1. Cu2HgIn2Se4S (No. 8): r2SCAN meta-GGA unit cell volume 495.3 Å³, number of formula units Z 2
2. YZrSi (No. 129): r2SCAN meta-GGA unit cell volume (6 atoms) 137.2 Å³, volume per atom 22.86 Å³
3. Al4As3P (P-43m): DFT-LDA conventional cell volume 174.1 Å³, number of formula units Z 1
4. Zn3CdS4 (No. 215): DFT (PBE) volume of the unit cell 172.5 Å³, number of formula units Z 1
5. Ag5Li3 (No. 123): r2SCAN meta-GGA conventional cell volume 140.6 Å³, number of atoms in the cell 8
6. Au3AgIn3Bi2 (No. 20): DFT (PBEsol) unit cell volume (Z = 4) 881.1 Å³
7. AgCaCrF6 (No. 163): r²SCAN+U unit cell volume 252.7 Å³, number of atoms in the cell 18, volume per atom 14.04 Å³
8. HfN (No. 194): DFT (PBEsol) cell volume (4 atoms) 47.09 Å³
9. MoO2 (No. 225): optB88-vdW volume of the conventional unit cell 121.0 Å³, number of formula units Z 4
10. Ba4Pd3Si5 (No. 146): DFT (PBEsol) unit cell volume (hexagonal axes) 876.2 Å³, number of formula units Z 3
11. GaSbSe2Te (R3m): MACE-MPA-0+D3(BJ) (machine-learned potential) volume of the conventional unit cell (hexagonal axes, 15 atoms) 378.7 Å³
12. TeSiO4 (No. 65): SevenNet-0 (machine-learned potential) unit cell volume (12 atoms) 133.7 Å³